DFT results

Ni2RhAl3 (P4/mmm) was studied in r²SCAN, where its mean Bader basin volume (Ni) equals 17.6 Å³, its mean Bader basin volume (Rh) equals 21.5 Å³ and its mean Bader basin volume (Al) equals 5.6 Å³.
Sn2OF2 (P42/nmc) was studied in r²SCAN, where its mean Bader basin volume (Sn) equals 21.4 Å³, its mean Bader basin volume (O) equals 14.2 Å³ and its mean Bader basin volume (F) equals 14.7 Å³.
K2Co(C2O4)2·6H2O (P21/c) was studied in r²SCAN+U+rVV10, where its mean Bader basin volume (K) equals 19.7 Å³, its mean Bader basin volume (Co) equals 9.5 Å³, its mean Bader basin volume (H) equals 1.8 Å³, its mean Bader basin volume (C) equals 4.4 Å³ and its mean Bader basin volume (O) equals 16.9 Å³.
MgCoO3 (P-1) was studied in r²SCAN+U, where its mean Bader basin volume (Mg) equals 4.6 Å³, its mean Bader basin volume (Co) equals 6.7 Å³ and its mean Bader basin volume (O) equals 11.9 Å³.
Within r²SCAN, Y4Cu3In (Pmm2) is found to have a mean Bader basin volume (Y) of 18.3 Å³, a mean Bader basin volume (Cu) of 26.2 Å³ and a mean Bader basin volume (In) of 33.5 Å³.
Within r²SCAN, RhZn2 (Pnma) is found to have a mean Bader basin volume (Rh) of 17.2 Å³ and a mean Bader basin volume (Zn) of 11.7 Å³.
Within r²SCAN, K2Ca2Ge2O7 (P-31m) is found to have a mean Bader basin volume (K) of 18.6 Å³, a mean Bader basin volume (Ca) of 11.6 Å³, a mean Bader basin volume (Ge) of 8.0 Å³ and a mean Bader basin volume (O) of 16.0 Å³.
CaYPt2 (Pmn21) was studied in r²SCAN, where its mean Bader basin volume (Ca) equals 13.8 Å³, its mean Bader basin volume (Y) equals 15.2 Å³ and its mean Bader basin volume (Pt) equals 30.6 Å³.
Within r²SCAN+rVV10, C4H6CuO6 (P21/c) is found to have a mean Bader basin volume (Cu) of 9.4 Å³, a mean Bader basin volume (H) of 4.3 Å³, a mean Bader basin volume (C) of 6.3 Å³ and a mean Bader basin volume (O) of 14.7 Å³.
Within r²SCAN, mercury indium sulfide thiospinel is found to have a mean Bader basin volume (Hg) of 25.8 Å³, a mean Bader basin volume (In) of 15.2 Å³ and a mean Bader basin volume (S) of 26.9 Å³.
Within r²SCAN, Co9Si4B2 (I-42m) is found to have a mean Bader basin volume (Co) of 10.3 Å³, a mean Bader basin volume (Si) of 10.6 Å³ and a mean Bader basin volume (B) of 6.8 Å³.
C4H10Bi (P21/c) was studied in r²SCAN+rVV10, where its mean Bader basin volume (C) equals 10.3 Å³, its mean Bader basin volume (Bi) equals 35.6 Å³ and its mean Bader basin volume (H) equals 6.6 Å³.
Cs2Mg(SeO4)2·6H2O (P21/c) was studied in r²SCAN, where its mean Bader basin volume (Cs) equals 37.1 Å³, its mean Bader basin volume (Mg) equals 4.7 Å³, its mean Bader basin volume (H) equals 1.8 Å³, its mean Bader basin volume (Se) equals 8.7 Å³ and its mean Bader basin volume (O) equals 18.6 Å³.
Within r²SCAN, LiCe(CN2)2 (P21/m) is found to have a mean Bader basin volume (Li) of 3.2 Å³, a mean Bader basin volume (Ce) of 18.2 Å³, a mean Bader basin volume (C) of 6.5 Å³ and a mean Bader basin volume (N) of 16.4 Å³.
Within r²SCAN, VCu5Zn4 (P4/mmm) is found to have a mean Bader basin volume (V) of 11.4 Å³, a mean Bader basin volume (Cu) of 13.1 Å³ and a mean Bader basin volume (Zn) of 12.2 Å³.
Within r²SCAN, Hf8C3P2N3 (P-3m1) is found to have a mean Bader basin volume (Hf) of 11.7 Å³, a mean Bader basin volume (C) of 14.1 Å³, a mean Bader basin volume (P) of 20.4 Å³ and a mean Bader basin volume (N) of 12.6 Å³.
Within r²SCAN+rVV10, KBe2GaCl6 (C2/c) is found to have a mean Bader basin volume (K) of 21.5 Å³, a mean Bader basin volume (Be) of 1.8 Å³, a mean Bader basin volume (Ga) of 25.4 Å³ and a mean Bader basin volume (Cl) of 29.9 Å³.
Within r²SCAN+U+rVV10, GaVI4 (P2/m) is found to have a mean Bader basin volume (Ga) of 17.2 Å³, a mean Bader basin volume (V) of 13.1 Å³ and a mean Bader basin volume (I) of 42.4 Å³.
Within r²SCAN, K2ZnPH (P21/m) is found to have a mean Bader basin volume (K) of 23.3 Å³, a mean Bader basin volume (Zn) of 18.7 Å³, a mean Bader basin volume (P) of 40.7 Å³ and a mean Bader basin volume (H) of 15.3 Å³.
Within r²SCAN+rVV10, CuI (copper(I) iodide) (P3m1) is found to have a mean Bader basin volume (Cu) of 14.4 Å³ and a mean Bader basin volume (I) of 37.9 Å³.
Within r²SCAN, YMg4Ni2 (P42/mnm) is found to have a mean Bader basin volume (Y) of 18.8 Å³, a mean Bader basin volume (Mg) of 7.8 Å³ and a mean Bader basin volume (Ni) of 41.9 Å³.
Within r²SCAN, Sc2W3Si4 (Pnma) is found to have a mean Bader basin volume (Sc) of 10.5 Å³, a mean Bader basin volume (W) of 17.2 Å³ and a mean Bader basin volume (Si) of 16.7 Å³.
Within r²SCAN, Ti3Nb2In2 (C2/m) is found to have a mean Bader basin volume (Ti) of 13.3 Å³, a mean Bader basin volume (Nb) of 20.8 Å³ and a mean Bader basin volume (In) of 24.1 Å³.
Ca2RhB (R3m) was studied in r²SCAN+rVV10, where its mean Bader basin volume (Ca) equals 19.7 Å³, its mean Bader basin volume (Rh) equals 26.7 Å³ and its mean Bader basin volume (B) equals 13.3 Å³.
Within r²SCAN, V3Mn (Cmcm) is found to have a mean Bader basin volume (V) of 12.3 Å³ and a mean Bader basin volume (Mn) of 14.5 Å³.
L12 PuPt3 was studied in r²SCAN, where its mean Bader basin volume (Pu) equals 16.3 Å³ and its mean Bader basin volume (Pt) equals 18.2 Å³.
Within r²SCAN, La4ScZn (P4/mmm) is found to have a mean Bader basin volume (La) of 33.2 Å³, a mean Bader basin volume (Sc) of 31.3 Å³ and a mean Bader basin volume (Zn) of 28.1 Å³.
Within r²SCAN+rVV10, C12H8CdN2O5 (P-1) is found to have a mean Bader basin volume (N) of 12.9 Å³, a mean Bader basin volume (H) of 5.0 Å³, a mean Bader basin volume (Cd) of 14.6 Å³, a mean Bader basin volume (C) of 8.9 Å³ and a mean Bader basin volume (O) of 16.6 Å³.
Within r²SCAN+rVV10, NaBa2AcTe4 (P2/m) is found to have a mean Bader basin volume (Na) of 11.0 Å³, a mean Bader basin volume (Ba) of 29.3 Å³, a mean Bader basin volume (Ac) of 27.9 Å³ and a mean Bader basin volume (Te) of 55.2 Å³.
GdY3Ag4 (P4/mmm) was studied in r²SCAN, where its mean Bader basin volume (Gd) equals 19.9 Å³, its mean Bader basin volume (Y) equals 17.2 Å³ and its mean Bader basin volume (Ag) equals 30.1 Å³.
YZrRh2 (P4/mmm) was studied in r²SCAN, where its mean Bader basin volume (Y) equals 14.9 Å³, its mean Bader basin volume (Zr) equals 13.2 Å³ and its mean Bader basin volume (Rh) equals 23.8 Å³.
bonshtedtite (sodium iron carbonophosphate) was studied in r²SCAN+U, where its mean Bader basin volume (Na) equals 8.4 Å³, its mean Bader basin volume (Fe) equals 10.1 Å³, its mean Bader basin volume (C) equals 3.5 Å³, its mean Bader basin volume (P) equals 2.8 Å³ and its mean Bader basin volume (O) equals 15.7 Å³.